compound & symmetry & theory & result \\
\hline
intermetallic NbV$_5$Fe$_6$ & Cmmm & r2SCAN meta-GGA & density of states at the Fermi level 0.80 per eV per atom \\
CuPd(110) coating on corundum-structured indium oxide (0001) & - & r2SCAN+rVV10 with HSE06 band edges & electron Schottky barrier 0.05 eV \\
cesium indium thorium chloride CsInThCl$_6$ & P-31c & r2SCAN+rVV10 & chlorine electric field gradient (V$_{zz}$) 2.32 ×10²¹ V/m²; Cl quadrupolar asymmetry parameter η$_Q$ 0.96; magnitude of e²qQ/h at the Cl site 4.57 MHz; highest Cl NQR frequency 2.62 MHz \\
Zr2RuSi2 & C2/m & r2SCAN meta-GGA & ruthenium electric field gradient (V$_{zz}$) 4.41 ×10²¹ V/m²; Ru quadrupolar asymmetry parameter η$_Q$ 0.03; magnitude of e²qQ/h at the Ru site 49.1 MHz; highest Ru NQR frequency 14.7 MHz \\